First-principles data

Li2Si (R-3m, rhombohedral)
functional: AM05
unit cell volume (hexagonal axes): 295.6 Å³
number of formula units Z: 6

CuAlO2 (Pna2_1, orthorhombic)
functional: DFT-HSE06
unit cell volume (Z = 4): 178.1 Å³

W3V (Fm-3m, cubic)
functional: PET-OMat-S (machine-learned potential)
unit cell volume (16 atoms): 247.5 Å³

ScPtP (Pnma, orthorhombic)
functional: DFT-r2SCAN
unit cell volume: 189.4 Å³
number of formula units Z: 4

Ag3GeTe4 (I-42m, tetragonal)
functional: DFT-r2SCAN
unit cell volume: 498.2 Å³
number of formula units Z: 2

rock-salt LiCl (Fm-3m, cubic)
functional: PET-OMAD-S+D3(BJ) (machine-learned potential)
unit cell volume: 123.5 Å³
number of formula units Z: 4
volume per atom: 15.44 Å³

As2PTe3 (Cm)
functional: r2SCAN+D3(BJ)
unit cell volume: 1254 Å³
number of formula units Z: 8

MgYIr2Ga2 (P-3m1, trigonal)
functional: MACE-MPA-0 (machine-learned potential)
unit cell volume: 107.8 Å³
number of atoms in the cell: 6